Simulation summary

chromium iridium telluride (Cr<sub>2</sub>IrTe<sub>6</sub>) (C2/m, #12) | r²SCAN+rVV10 | layer net moment 5.12 μB per formula unit | layer thickness between outermost nuclei 3.36 Å | layer spacing in the crystal 5.86 Å | shortest contact between layers 3.60 Å
Pu<sub>3</sub>Br<sub>7</sub>F (Cm, #8) | r²SCAN+rVV10 | layer net moment 16 μB per formula unit | layer thickness between outermost nuclei 3.29 Å | layer spacing in the crystal 6.27 Å | shortest contact between layers 3.82 Å
calcium cobalt manganese oxide (CaCo<sub>2</sub>Mn<sub>4</sub>O<sub>12</sub>) (P1, #1) | r²SCAN+U+rVV10 | layer net moment 12 μB per formula unit | layer thickness between outermost nuclei 7.38 Å | layer strain when freed 0.0 % | layer spacing in the crystal 9.89 Å | shortest contact between layers 3.00 Å